DFT results

Hf$_2$Sc$_2$N$_3$ (C2/m) by DFT-r2SCAN => density ρ 8.78 g/cm³, E$_{compound}$ − E$_{competing}$ phases 65 meV atom⁻¹, atomisation energy per atom 6.84 eV/atom, density of states at the Fermi energy 0.28 per eV per atom
Cu3Au-type HfIr$_3$(110) grown on rhombohedral Bi$_2$Te$_3$(0001) by r²SCAN+rVV10 => minimum interfacial distance 2.66 Å, interface dipole potential step ΔV -0.0657 eV
PtHfSr$_2$O$_6$ (C2/m) by GAM (remark: doubtful: it includes the strain energy of another functional's geometry) => formation energy -2.07 eV/atom
KAgFe2I8 (P-3) by r²SCAN+U+rVV10 => mean Bader basin volume V$_{Bader}$ of K 27.6 Å^3, mean Bader basin volume V$_{Bader}$ of Ag 20.3 Å^3, mean Bader basin volume V$_{Bader}$ of Fe 14.3 Å^3, mean Bader basin volume V$_{Bader}$ of I 47.9 Å^3
pyrophosphoryl fluoride (Pcca) by r²SCAN+rVV10 => effective mass of holes in the a direction 3.5 m_e, m$_h$* along c 4.3 m_e
ReSnS$_4$ (Pmma) by WC => theoretical bandgap energy 0.00 eV
HfSeTe (C2/m) by HSE06+D3(BJ) => theoretical bandgap energy 0.35 eV
La2FeSnO6 (R-3), (11-20) surface, 11.6 Å film by DFT-r2SCAN (remark: not the ground state) => highest spin magnetic moment among all atomic sites 3.992 μB
HZO (I4$_1$md) by r²SCAN shifted to the HSE06 gap => static index of refraction (electronic only) 2.13, ε$_∞$ 4.54, refractive index at 589 nm 2.17, optical birefringence (λ → ∞) 0.094, optical anisotropy Δn (589 nm) 0.102, constringence 45
MgCdZn2S4 (I-42m) by DFT-r2SCAN => Frohlich constant for electrons 0.661, e⁻ polaron binding energy 28 meV, m*$_{pol}$ (electron) 0.24 m_e, hole Fröhlich coupling constant 1.44, hole polaron binding energy 61 meV
Zn$_2$NBr (Pna2$_1$), CB electrons by HSE06 with spin–orbit coupling => thermopower S with 1e+18 carriers/cm³ at 900 K -454 μV K⁻¹, thermopower S with 1e+19 carriers/cm³ at 900 K -261 μV K⁻¹, thermopower S with 1e+20 carriers/cm³ at 900 K -99 μV K⁻¹
fergusonite gadolinium niobate by DFT-r2SCAN => electron DOS mass m$_{de}$ 3.6 m_e, 300 K effective density of conduction-band states N$_C$ 1.7e+20 cm⁻³, spacing of the two lowest conduction bands in the spin channel of the CBM 0.02 eV, hole effective mass m$_p$* 2.2 m_e, valence band DOS mass 2.7 m_e, hole effective density of states (Nv) at 300 K 1.1e+20 cm⁻³
yttrium orthoaluminate perovskite by r²SCAN0 => bulk modulus 222 GPa; vs experiment: bulk modulus = 192 GPa (GdFeO3-type perovskite, isothermal, from high-pressure compression)
Al$_2$MgSc$_3$ (P4/mmm) by DFT-r2SCAN => density of states at the Fermi level 0.59 per eV per atom
BiCaN (Pmmn) by DFT (LDA) => density of states within about 0.2 eV of the Fermi energy 0.180 states/eV per atom
FeCr$_2$V$_3$P$_6$O$_{24}$ (P1) by r²SCAN+U => theoretical bandgap energy 0.97 eV
Os$_3$SrBa$_2$O$_{12}$ (R$\bar{3}$m) by DFT-r2SCAN => mean Bader basin volume V$_{Bader}$ of Ba 24.0 Å^3, mean Bader basin volume V$_{Bader}$ of Sr 16.2 Å^3, mean Bader basin volume V$_{Bader}$ of Os 10.2 Å^3, mean Bader basin volume V$_{Bader}$ of O 13.1 Å^3
SnMo$_3$N (Pm$\bar{3}$m) by DFT-r2SCAN => principal component of the electric field gradient at the molybdenum site -15.5 ×10²¹ V/m², Mo-site field-gradient asymmetry parameter 0.00, magnitude of the Mo quadrupole coupling constant 8.25 MHz, highest Mo NQR frequency 2.48 MHz, principal component of the electric field gradient at the tin site 0.00 ×10²¹ V/m², principal component of the electric field gradient at the nitrogen site 0.00 ×10²¹ V/m²
Ir$_3$CoGe$_2$ (P$\bar{6}$m2) by DFT-r2SCAN => volume 13.7 Å³/atom
TaTi$_4$N$_4$ (I4/m) by DFT-r2SCAN => dν/dP of the highest-wavenumber mode 3.8 cm-1/GPa, Grüneisen parameter γ$_i$ of the highest-wavenumber mode 1.62, lowest mode Grüneisen constant from 50 cm-1 upwards 0.52, K$_0$ 268 GPa
Nb$_2$Cs$_5$S$_4$Cl$_9$ (Immm), Nb-site vacancy by DD-RSH-CAM (remark: further charges may be stable) => acceptor ionization energy (0/-) 1.20 eV, E$_c$ − ε(0/-) 2.96 eV, ε(-/2-) − E$_v$ 2.06 eV, E$_c$ − ε(-/2-) 2.10 eV, ε(2-/3-) − E$_v$ 2.71 eV, E$_c$ − ε(2-/3-) 1.45 eV
Fm-3m Xe(110) on F-43m ScNiBi(110) by r²SCAN+rVV10 with HSE06 band edges => E$_v$(film) - E$_v$(substrate) -5.22 eV, E$_c$(film) - E$_c$(substrate) 1.55 eV
Nb12RhSn3 (Pmmm) by DFT-r2SCAN => reflectivity for light of wavelength 450 nm 56 %, reflectivity for light of wavelength 550 nm 62 %, reflectivity for light of wavelength 633 nm 65 %, reflectivity for light of wavelength 650 nm 65 %
amorphous In-Mg-Ge-O (cation ratio In:Mg:Ge = 66:29:5) by r²SCAN+rVV10 (remark: a learned potential made the glass; this method failed its lab check; its conductivities tend to be low) => diffuson thermal conductivity (Allen-Feldman) at 300 K 0.784 W/m-K, thermal diffusivity α at 300 K 0.311 mm²/s